[PET-OMat-S (machine-learned potential)] YRu₂Hg₃ (P6/mmm), on the lattice of YRu2Zn3: bulk modulus = 308 GPa
[r²SCAN] Hf4CoAu (P4/mmm): bulk modulus = 137 GPa
[MACE-MPA-0 (machine-learned potential)] Zr₃GaN (Cmcm): bulk modulus = 147 GPa
[EAM (force field)] TiNi4Au (F-43m): bulk modulus = 150 GPa
[r²SCAN] YMgPt₄Si₂ (Amm2): bulk modulus = 159 GPa
[LDA] CdHg2SeTe2 (P3m1): bulk modulus = 48 GPa
[r²SCAN] SmRhO₃ (Pnma): bulk modulus = 205 GPa
[GGA-PBEsol] TaTiGe (Fmmm): bulk modulus = 178 GPa
[r²SCAN+U] NiIn₂SnO₆ (R3): bulk modulus = 176 GPa
[r²SCAN+rVV10] RbBi (P2₁/c): bulk modulus = 12 GPa
[r²SCAN] ErY₃Ti₄Si₂O₁₈ (P2₁): bulk modulus = 155 GPa
[r²SCAN] antifluorite magnesium germanide (Fm-3m): bulk modulus = 56 GPa [lab value: bulk modulus 54.6 GPa (Voigt average from measured stiffnesses)]